Simulation summary

r²SCAN+rVV10 predicts that triclinic C6H11AlCl2O in P-1 has a hole mass 16° off [101] of 3.3 m_0 and a hole mass 26° off [110] of 3.4 m_0.
r²SCAN with HSE06 band edges gives RuB2 on a c-BN (001) substrate (remark: this method failed its lab check) a barrier height Φ_Bn of 3.29 eV and a barrier height Φ_Bp of 2.49 eV.
r2SCAN gives orthorhombic U2SiO8·2H2O in Fddd an optical permittivity ε_opt of 3.11, an ionic dielectric constant of 8.11, a n of 1.76, a birefringence Δn of 0.058, a below-gap reflectance of 0.076 and an electronic polarizability of 21.4 Å³ per formula unit.
r2SCAN predicts that the point defect Li_Si in α-quartz silicon(IV) oxide (x_Li = 16.7%) has an a of 4.906 Å.
r2SCAN predicts that tetragonal intermetallic YNi2Al2 in P4/nmm has a bulk elastic modulus of 115 GPa.
r2SCAN gives tetragonal intermetallic ZrMnNi6 in P4/mmm an imaginary part of the dielectric constant due to interband transitions at 3 eV of 22 and an imaginary part of the dielectric constant due to interband transitions at 5 eV of 7.3.
r2SCAN gives cubic iron copper nitride Fe3CuN in Pm-3m a formation energy of 0.00 eV per atom.
r2SCAN gives triclinic divanadium trisulfide in P-1 a V/N of 17.2 A^3/atom.
r²SCAN+rVV10 gives Al0.49La0.34Ba0.17O1.42 glass (remark: a learned potential made the glass; this method failed its lab check; its conductivities tend to be low) a thermal conductivity at 600 K from Allen-Feldman theory of 0.793 W m⁻¹ K⁻¹.
r²SCAN+rVV10 predicts that rhombohedral rubidium yttrium actinium sulfide Rb4YAc3S8 in R-3m has a rubidium 4p occupation number per atom of 6.0, a DOS-weighted average of E − E_VBM over occupied Rb 4p states of -9.78 eV, an yttrium 4d occupation number per atom of 1.6, an actinium 6d occupation number per atom of 1.8, an actinium 5f occupation number per atom of 0.5 and a DOS-weighted average of E − E_VBM over occupied Ac 5f states of -1.89 eV.
r²SCAN+U predicts that TiV3O8 in P1 has a N_V (300 K) of 2.1e+20 cm^-3, a splitting between the top valence band and the next same-spin band of 0.42 eV and an energy distance to the opposite-spin VBM of 2.18 eV.
r²SCAN with HSE06 band edges predicts that the point defect Cr_i in C-type dysprosium sesquioxide (remark: further charges may be stable; 4f levels left out) has a transition level ε(3+/4+) measured from the VBM of 0.72 eV, a transition level ε(3+/4+) measured down from the CBM of 4.77 eV, a transition level ε(2+/3+) measured from the VBM of 3.15 eV, a transition level ε(2+/3+) measured down from the CBM of 2.33 eV, a transition level ε(+/2+) measured from the VBM of 3.95 eV and a transition level ε(+/2+) measured down from the CBM of 1.53 eV.
r²SCAN+rVV10 shifted to the HSE06 gap predicts that orthorhombic elemental fluorine in Cmce has a direct-transition absorption onset at α = 1 × 10⁴ cm⁻¹ of 6.29 eV, a computed absorption onset energy minus bandgap of 0.10 eV, a direct-transition absorption onset at α = 10 × 10⁴ cm⁻¹ of 6.66 eV, an α_dir(589 nm) of 0.00 per μm and an ideal solar cell efficiency for a 0.5 μm thick absorber with direct absorption only of 0.0 %.
r²SCAN and r²SCAN+rVV10 predicts that rhombohedral cadmium zinc telluride CdZnTe2 in R3m has an ordinary refractive index of 2.778 and a refractive index for polarisation parallel to the c-axis of 2.792.
r²SCAN+rVV10 gives rhombohedral silver tin telluride Ag4Sn2Te5 in R-3m a real relative permittivity (n² − k²) at 633 nm of 11 and an ε_2 at 633 nm of 19.
r2SCAN predicts that Li2Mg2NiPtIn2 in P-4m2 has a real relative permittivity (n² − k²) at 633 nm of -6.9 and an ε_2 at 633 nm of 9.2.
HSE06 predicts that Cl on S's site next to Re on W's site in 2H-WS2 in P63/mmc (remark: the donor level of Re_W is probably too deep) has a pair binding energy for Fermi level at the valence band maximum (> 0 is attractive) of -0.66 eV, a pair binding energy for Fermi level at the conduction band minimum (> 0 is attractive) of 0.98 eV and a pair binding energy for neutral pair from neutral constituents (> 0 is attractive) of 1.01 eV.
PBEsol+DMFT gives Cs2CaMn2Te4 in C2/m (on the lattice of Cs2CaCd2Te4) a largest lasting magnetic moment of any d shell in the paramagnetic regime of 4.815 Bohr magnetons and a largest unscreened (instantaneous) d-shell local moment of 4.835 Bohr magnetons.
In the lab, Pb6MoO6(BO3)2 (phase not stated) shows a density of 7.546 g/cm³ (X-ray density, X-ray structure determination). r²SCAN+rVV10 gives orthorhombic Pb6MoO6(BO3)2 in Cmcm a rigidity modulus of 15.5 GPa, a Young's modulus (Y) of 41.6 GPa, a transverse contraction ratio of 0.34, a calculated density of 7.63 g/cm³, an inverse volume compressibility of 44.4 GPa and a universal anisotropy of 2.4.
r2SCAN predicts that the (201) surface of U2Ir2Sn in P4/mbm (ending in Ir over U) has a direction-averaged surface stress (tensile positive) of 1.3 N/m.
r2SCAN predicts that tetragonal SrFe2AsP in I4mm has an EFG V_zz (Sr) of -2.03 ×10²¹ V/m², an EFG asymmetry (Sr) of 0.45, a magnitude of the Sr quadrupole coupling constant of 15.0 MHz, a highest-frequency Sr NQR line of 2.45 MHz, an EFG V_zz (Fe) of 2.78 ×10²¹ V/m² and an EFG asymmetry (Fe) of 0.95.
PBEsol+DMFT at 300 K with a fixed double counting, paramagnetic predicts that orthorhombic La8Fe4Ti4GeAsP2N12 in Pmm2 (double counting: fixed, bands: pbesol, kelvin: 300) has a DMFT bandgap E_g in the PM phase of 0.0 eV, a mass renormalisation factor within DMFT of 2.29, a linear specific-heat coefficient γ (DMFT, per f.u.) of 74.7 mJ/(mol K²), a largest persistent on-site moment along one axis in the paramagnetic DMFT solution of 0.73 Bohr magnetons and a highest DMFT-calculated instantaneous local moment along the quantization axis of 2.02 Bohr magnetons.
r2SCAN gives orthorhombic intermetallic BaZn2Al4 in Cmmm a C11 of 71.7 GPa, a C12 of 61.1 GPa, a C13 of 34.9 GPa, a C22 of 72.7 GPa, a C23 of 52.8 GPa and a C33 of 78.9 GPa.
r²SCAN+U+rVV10 gives triclinic potassium cobalt palladium bromide KCo2PdBr8 in P-1 an effective mass of electrons at an angle of 4° to the crystallographic a axis of 3.5 m_0, an electron effective mass m* along a direction tilted 18° from the reciprocal axis b* of 17 m_0 and an electron effective mass along a direction 7° from the reciprocal axis c* of 41 m_0.
r2SCAN gives monoclinic Na8As2S in C2/m an energy above the ground-state hull of 36 meV/atom, an E_coh per atom of 2.29 eV per atom and a calculated density of 2.33 g/cm³.
r2SCAN predicts that monoclinic barium scandium vanadium oxide Ba2ScV3O11 in P21/c has a m_e* of 7.10 m_0.
r2SCAN gives hexagonal YGaO3 in P63cm an EFG V_zz (Ga) of -12.2 ×10²¹ V/m², an EFG asymmetry (Ga) of 0.04, a magnitude of the Ga quadrupole coupling constant of 50.6 MHz and a highest-frequency Ga NQR line of 25.3 MHz.
r²SCAN + spin-orbit coupling gives tetragonal sodium lithium gallium selenide NaLiGa2Se4 in I-4 a valence-band spin-splitting energy of 4 meV, a spin-splitting coefficient α_VB of 0.15 eV Å and an energy separation of the spin-split conduction bands of 0.00 meV.
r²SCAN+rVV10 gives P-6m2 WC(10-10) on R3m GeTe(11-20) (remark: this method failed a lab check: work of separation) a work of separation W_sep of 1.35 J/m^2.
r2SCAN predicts that tetragonal magnesium gold germanide Mg5Au4Ge in P4/mmm has a C11 of 103 GPa, a C12 of 75.5 GPa, a C13 of 74.8 GPa, a C33 of 94.2 GPa, a C44 of 41.3 GPa and a C66 of 46.7 GPa.
r²SCAN+rVV10 gives tetragonal Ba2ZrTe2S2 in I4/mmm (T = 300 K) a 50% thermal conductivity accumulation frequency of 55 cm^-1 and a 90% thermal conductivity accumulation frequency of 182 cm^-1.
HSE06 predicts that rhombohedral thallium copper indium chloride TlCu2InCl6 in R-3 (under uniaxial strain of -0.75% in the [11-20] direction) has a V/N of 28.5 A^3/atom.